DFT results

Formula; Symmetry; Theory; Result
MgIn2TiO6; #146; r2SCAN shifted to the HSE06 gap; "refractive index for 589 nm light polarised normal to the c axis 2.15; index of refraction for c-polarized light (589 nm) 2.07"
K2CaCeO4; #10; r2SCAN shifted to the HSE06 gap; "refractive index at 589 nm at 39° to the c axis 1.79; refractive index for 589 nm light polarised parallel to the b-axis 1.89; refractive index for 589 nm light polarised at an angle of 21° to the a-axis 1.95"
BaSnV2O8; #147; r2SCAN shifted to the HSE06 gap; "refractive index for 589 nm light polarised normal to the c axis 1.93; index of refraction for c-polarized light (589 nm) 2.00"
Na2Ca3Ta2O9; R32; r2SCAN shifted to the HSE06 gap; "refractive index for 589 nm light polarised normal to the c axis 1.85; index of refraction for c-polarized light (589 nm) 1.90"
RbCrH2F6; #15; r2SCAN+U+rVV10 shifted to the HSE06 gap; "refractive index for 589 nm light polarised at an angle of 5° to the a-axis 1.41; 589 nm index of refraction with vibration direction nearly normal to (001) 1.46; refractive index for 589 nm light polarised parallel to the b-axis 1.46"
ZrSn2Br8; C2/m; r2SCAN+rVV10 shifted to the HSE06 gap; "refractive index for 589 nm light polarised parallel to the b-axis 2.30; refractive index at 589 nm at 26° to the c axis 2.43; refractive index for 589 nm light polarised at an angle of 45° to the a-axis 2.58"
RaSr2As2; #164; r2SCAN+rVV10 shifted to the HSE06 gap; "refractive index for 589 nm light polarised normal to the c axis 3.11; index of refraction for c-polarized light (589 nm) 3.12"
CsPbSeF; #166; r2SCAN+rVV10 shifted to the HSE06 gap; "refractive index for 589 nm light polarised normal to the c axis 2.92; index of refraction for c-polarized light (589 nm) 2.24"
CsYMgSe3; #11; r2SCAN+rVV10 shifted to the HSE06 gap; "refractive index at 589 nm at 31° to the c axis 2.18; refractive index for 589 nm light polarised at an angle of 52° to the a-axis 2.28; refractive index for 589 nm light polarised parallel to the b-axis 2.28"
Al2GeO5; Cmcm; r2SCAN shifted to the HSE06 gap; "n (E ∥ a, λ = 589 nm) 1.74; refractive index for 589 nm light polarised parallel to the b-axis 1.74; index of refraction for c-polarized light (589 nm) 1.79"
LaTeF; #187; r2SCAN shifted to the HSE06 gap; "refractive index for 589 nm light polarised normal to the c axis 2.76; index of refraction for c-polarized light (589 nm) 3.10"
Sm3Si6N11; #100; r2SCAN shifted to the HSE06 gap; "refractive index for 589 nm light polarised normal to the c axis 2.24; index of refraction for c-polarized light (589 nm) 2.19"
La2Be2GeO7; #113; r2SCAN shifted to the HSE06 gap; "refractive index for 589 nm light polarised normal to the c axis 1.90; index of refraction for c-polarized light (589 nm) 1.86"
LiNO2·H2O; P21/c; r2SCAN+rVV10 shifted to the HSE06 gap; "n(589 nm) for E ⊥ bc 1.42; index of refraction for c-polarized light (589 nm) 1.49; refractive index for 589 nm light polarised parallel to the b-axis 1.70"
C16H24AgKN4O12; #87; r2SCAN+rVV10 shifted to the HSE06 gap; "refractive index for 589 nm light polarised normal to the c axis 1.70; index of refraction for c-polarized light (589 nm) 1.83"
C11H12Cl2N2OS2; P-1; r2SCAN+rVV10 shifted to the HSE06 gap; "n (λ = 589 nm, E at 49° to b) 1.71; refractive index at 589 nm at 11° to the c axis 1.88; n (λ = 589 nm, E at 48° to b) 1.98"